Calculated properties

crystal, space group, system, theory, remark, γ [mJ/(mol K²)]
hexagonal PdAgO2, "P63/mmc, no. 194", -, PBEsol+DMFT, -, 22.384
orthorhombic CrIr5 (010) surface, "Cmmm, no. 65", 11.4 Å film, PBEsol+DMFT, -, 24.072
tetragonal NaLi2MoO4, "P-421m, no. 113", -, PBEsol+DMFT, -, 20.544
hexagonal SrCo3AlGa, "P63/mmc, no. 194", -, PBEsol+DMFT, -, 73.08
orthorhombic FeAl, "Imma, no. 74", +1% biaxial strain in the (001) plane, PBEsol+DMFT, -, 28.78
MoNiP, Pnma, "(001) surface, 10.4 Å film", PBEsol+DMFT, -, 6.207
V4Fe5Ge, P4/mmm, -, PBEsol+DMFT, -, 115.2
monoclinic Nb3Mo2CrN6, "C2/m, no. 12", -, PBEsol+DMFT, not the ground state, 20.35